crystal; space group; theory; remark; result
Ba2GeO4; I4/mmm; DFT (PBEsol); -; median energy of optical excitations 8.349 eV
tetragonal In8Mg; No. 139; r2SCAN meta-GGA; -; worst-axis resistivity scaling figure of merit ρ_0 × λ 10.7 ×10⁻¹⁶ Ω m²
tetragonal PbCl2F; No. 139; DFT-LDA; -; volume per atom 31 A^3/atom
SrMgZnAl2; Imm2; r2SCAN meta-GGA; -; "elastic tensor component C44 42.2 GPa; elastic tensor component C55 40.7 GPa; elastic tensor component C66 35.7 GPa"
CdIn4Sb4Se; R3m; r2SCAN + spin-orbit coupling; The undoped crystal's own electrons and holes change the coefficient by 10 μV/K or more up to 10¹⁸ per cm³ at 300 K, up to 10¹⁹ at 600 K and up to 10²⁰ at 900 K, and the second set's often at heavier doping and lower temperature too. Those values, of which some even have their sign reversed, hang on the gap, and on giving electrons and holes the same relaxation time. r2SCAN can close a real gap. HSE06 gives these bands a gap of 0.09 eV; "intrinsic carrier density at 300 K 6.5e+17 per cm³; intrinsic carrier density at 600 K 2.3e+18 per cm³; intrinsic carrier density at 900 K 5.7e+18 per cm³"
orthorhombic InSr3P3; No. 62; r2SCAN+rVV10 and r2SCAN; -; "Frohlich constant for electrons 0.989; electron polaron binding energy E_p 30 meV; electron polaron effective mass 0.46 m₀; hole Fröhlich coupling constant 1.09; polaron binding energy for holes 34 meV; polaron-renormalized hole effective mass 0.59 m₀"
TaAl2; P6/mmm; HSE06 hybrid DFT; -; lowest Γ-point phonon frequency excluding acoustic modes (imaginary reported as negative) 126.1 cm-1
AgLaOS(001) with a RuS2(100) overlayer; -; r2SCAN+rVV10; -; "minimum interfacial distance 2.52 Å; interfacial dipole 0.354 eV"
FeSi-type CrSi; -; r2SCAN meta-GGA; -; "450 nm reflectance 48 %; 550 nm reflectance 48 %; 633 nm reflectance 48 %; 650 nm reflectance 48 %"
ZnSe(110) on ScAlO3(100); -; r2SCAN+rVV10 with HSE06 band edges; -; "valence band discontinuity ΔE_v (positive if higher in ZnSe) 2.57 eV; conduction band discontinuity ΔE_c (positive if higher in ZnSe) -1.63 eV"
scheelite WCaO4; -; MVS; -; computed bandgap energy 4.8 eV
rhombohedral AuPd2W; No. 166; r2SCAN meta-GGA; -; density of electronic states at ε_F 0.90 per eV per atom